{"formula": "Ti2O2NI", "sg": "P21/m", "xc": "optB86b-vdW", "cell volume [Å³]": 212.2, "number of formula units Z": 2}
{"formula": "CuI", "sg": "Fm-3m", "xc": "GFN1-xTB (tight binding)", "cell volume (8 atoms) [Å³]": 194.3, "volume per atom [Å³]": 24.29}
{"formula": "O₈ScTa₂Y", "sg": "P2", "xc": "PET-OMat-S (machine-learned potential)", "unit cell volume [Å³]": 150.3, "number of atoms in the cell": 12}
{"formula": "CdO₄SnZn", "sg": "P2/m", "xc": "MACE-MPA-0 (machine-learned potential)", "cell volume (Z = 2) [Å³]": 174.3, "volume per atom [Å³]": 12.45}
{"formula": "YMnSi", "sg": "P4/nmm", "xc": "SevenNet-l3i5 (machine-learned potential)", "unit-cell volume [Å³]": 110.4, "number of formula units Z": 2}
{"formula": "AsMo₄Se₂₃Ta₈", "sg": "Cm", "xc": "r2SCAN+rVV10", "unit cell volume [Å³]": 1550, "number of atoms in the cell": 72}
{"formula": "GeSi2O6", "sg": "C2", "xc": "rigid-ion Morse (force field)", "unit-cell volume (Z = 2) [Å³]": 247.4}
{"formula": "Be2SnSiSb3As", "sg": "P1", "xc": "DFT-r2SCAN", "unit-cell volume [Å³]": 199.1, "number of atoms in the cell": 8}
{"formula": "BInNP", "sg": "Cm", "xc": "DFT-PBEsol", "volume of the conventional unit cell [Å³]": 249.8, "number of formula units Z": 4}
{"formula": "CdO₆Si₂Sn", "sg": "C2/c", "xc": "DFT-r2SCAN", "unit-cell volume (40 atoms) [Å³]": 514.3}
{"formula": "BAl4As4Sb", "sg": "I-4m2", "xc": "PET-OMAD-S+D3(BJ) (machine-learned potential)", "volume of the unit cell (Z = 2) [Å³]": 427.7}
{"formula": "HgZnS2", "sg": "Pna21", "xc": "Stillinger-Weber (force field)", "unit cell volume (16 atoms) [Å³]": 357.0, "volume per atom [Å³]": 22.31}
{"formula": "As₂La₂Pt", "sg": "P6₃/mmc", "xc": "DFT-r2SCAN", "volume of the conventional unit cell (10 atoms) [Å³]": 254.5, "volume per atom [Å³]": 25.45}
{"formula": "C₅GeSi₄", "sg": "R3m", "xc": "SevenNet-l3i5 (machine-learned potential)", "unit cell volume (hexagonal axes) [Å³]": 325.7, "number of formula units Z": 3}
{"formula": "In₁₃K₁₅MgO₃₂Sc₂Sn", "sg": "Cm", "xc": "DFT-r2SCAN", "volume of the conventional unit cell [Å³]": 1848, "number of atoms in the cell": 128, "volume per atom [Å³]": 14.44}
{"formula": "Fe₄Ni₅", "sg": "I4/mmm", "xc": "DFT-r2SCAN", "conventional cell volume [Å³]": 201.2, "number of atoms in the cell": 18, "volume per atom [Å³]": 11.18}
{"formula": "SeTi", "sg": "Pnma", "xc": "SevenNet-0 (machine-learned potential)", "unit cell volume (Z = 4) [Å³]": 140.8}
{"formula": "HfO₄Ta", "sg": "R3̄m", "xc": "PET-MAD-S 1.6 (machine-learned potential)", "conventional cell volume (hexagonal axes) [Å³]": 188.6, "number of atoms in the cell": 18}
{"formula": "Ga5Bi2AsSb2", "sg": "I-4m2", "xc": "DFT-r2SCAN", "volume of the unit cell (20 atoms) [Å³]": 576.0}
{"formula": "Al2SeS", "sg": "P-6m2", "xc": "SevenNet-0+D3(BJ) (machine-learned potential)", "unit cell volume [Å³]": 182.3, "number of atoms in the cell": 8}
{"formula": "orthorhombic SiSe2", "sg": "Ibam", "xc": "r2SCAN+D3(BJ)", "unit cell volume [Å³]": 333.6, "number of formula units Z": 4}
{"formula": "La₆N₂O₂SSe₃", "sg": "Cm", "xc": "SevenNet-0 (machine-learned potential)", "unit cell volume [Å³]": 673.0, "number of formula units Z": 2}
{"formula": "BaSe₃Zr", "sg": "Pnma", "xc": "r2SCANh", "volume of the conventional unit cell (20 atoms) [Å³]": 557.0, "volume per atom [Å³]": 27.85}
{"formula": "Ag₂Se", "sg": "Cmcm", "xc": "DFT-r2SCAN", "cell volume V [Å³]": 231.0, "number of formula units Z": 4}